compound & space group & functional & volume of the conventional unit cell (10 atoms) [Å³] \\
\hline
La$_2$ZrPt$_3$Si$_4$ & P$\bar{4}$m2, No. 115 & r2SCAN meta-GGA & 193.0 \\